Calculated properties

crystal	space group	theory	remark	result
CdZn<sub>5</sub>Se<sub>6</sub>	R3m, rhombohedral	PET-OMat-S+D3(BJ) (machine-learned potential)	-	cell volume (hexagonal axes) 850.1 Å³; number of formula units Z 3; volume per atom 23.61 Å³
zinc thioaluminate	P-42m, tetragonal	MACE-MPA-0 (machine-learned potential)	-	cell volume 147.9 Å³; number of formula units Z 1
YSc<sub>2</sub>N<sub>3</sub>	I4/mmm, tetragonal	AM05	-	cell volume 148.3 Å³; number of formula units Z 2
TiRu<sub>2</sub>In	Fm-3m, cubic	GGA-PBEsol	-	cell volume (Z = 4) 242.4 Å³
NiPa<sub>4</sub>O<sub>10</sub>	P-1, triclinic	r²SCAN+U	-	cell volume (15 atoms) 194.2 Å³
TiMoN<sub>2</sub>	P-3m1, trigonal	MACE-MPA-0 (machine-learned potential)	-	cell volume 39.65 Å³; number of formula units Z 1
AgHg<sub>2</sub>InSe<sub>3</sub>S	Cm, monoclinic	r²SCAN	-	cell volume (16 atoms) 445.8 Å³
Zn3As2	P42/nmc	r²SCAN	-	cell volume 811.6 Å³; number of formula units Z 8
K<sub>7</sub>La<sub>5</sub>H<sub>2</sub>O<sub>10</sub>	P-3m1, trigonal	r²SCAN	-	cell volume (24 atoms) 454.6 Å³; volume per atom 18.94 Å³
La3Au2Al4	C2/m	r²SCAN	-	cell volume (18 atoms) 439.9 Å³
ZrTi<sub>4</sub>Ir	C2/m, monoclinic	BEEF-vdW	-	cell volume (Z = 2) 208.0 Å³
Zn5SSe2Te2	R3m	r²SCAN	-	cell volume (hexagonal axes) 730.8 Å³; number of atoms in the cell 30; volume per atom 24.36 Å³
Sc<sub>2</sub>In<sub>2</sub>Al<sub>3</sub>Sb<sub>7</sub>	Cm, monoclinic	PET-OMat-S (machine-learned potential)	doubtful: it relaxed to a cell whose proportions differ from the given one's by over 8%	cell volume 746.1 Å³; number of atoms in the cell 28; volume per atom 26.65 Å³
Li<sub>2</sub>IrGa	F-43m, cubic	GGA-PBE	-	cell volume (16 atoms) 215.0 Å³
Sr2PdTiO5	Cmcm	r²SCAN	-	cell volume 473.0 Å³; number of formula units Z 4
MgZr<sub>2</sub>N	P6<sub>3</sub>/mmc, hexagonal	r²SCAN	-	cell volume (Z = 2) 145.1 Å³
CsK<sub>2</sub>RbAu<sub>2</sub>P<sub>2</sub>	Pm, monoclinic	HSE06	-	cell volume (8 atoms) 252.1 Å³
AuInGeSe4	I-4	HSE06	-	cell volume (Z = 2) 369.4 Å³; volume per atom 26.39 Å³
Tl4H4Te3Se	P1	rVV10	doubtful: it relaxed to a cell whose proportions differ from the given one's by over 8%	cell volume 348.2 Å³; number of formula units Z 1
Nb<sub>4</sub>Ru<sub>2</sub>NiAl<sub>9</sub>	P4mm, tetragonal	BEEF-vdW	-	cell volume 247.5 Å³; number of atoms in the cell 16
SnGeSi	P3m1	LDA	-	cell volume (Z = 2) 147.1 Å³; volume per atom 24.51 Å³
Pb2SSe	P4/mmm	LAK	-	cell volume 118.9 Å³; number of formula units Z 1; volume per atom 29.73 Å³
Cu<sub>4</sub>Zn<sub>3</sub>Al<sub>2</sub>	P-3m1, trigonal	GGA-PBEsol	-	cell volume 114.2 Å³; number of atoms in the cell 9
BaSb2O4	C2/m	rev-vdW-DF2	-	cell volume 576.4 Å³; number of formula units Z 4; volume per atom 20.58 Å³
NbMoCo<sub>2</sub>Si<sub>2</sub>	Pmn2<sub>1</sub>, orthorhombic	HSE06	-	cell volume 150.9 Å³; number of formula units Z 2
K<sub>2</sub>HgZn<sub>3</sub>F<sub>12</sub>	C2/m, monoclinic	r²SCAN	-	cell volume 558.4 Å³; number of formula units Z 2
La<sub>2</sub>CCl<sub>2</sub>	P-3m1, trigonal	SevenNet-l3i5+D3(BJ) (machine-learned potential)	-	cell volume (5 atoms) 126.7 Å³
SrCuZnAs<sub>2</sub>	I-4m2, tetragonal	PET-MAD-S 1.6 (machine-learned potential)	-	cell volume 204.8 Å³; number of atoms in the cell 10
potassium hexabromoplatinate	P2<sub>1</sub>/c, monoclinic	r²SCAN+D3	-	cell volume (Z = 2) 535.5 Å³
K2MnH6	Fm-3m, cubic	r²SCAN+rVV10	-	cell volume (Z = 4) 524.0 Å³; volume per atom 14.55 Å³
Hf<sub>6</sub>Nb<sub>2</sub>CrIn<sub>3</sub>	Cmmm, orthorhombic	MACE-MPA-0 (machine-learned potential)	-	cell volume (24 atoms) 489.3 Å³
SbAsP2	P1	PBE+D3(BJ)	-	cell volume (Z = 1) 84.98 Å³; volume per atom 21.24 Å³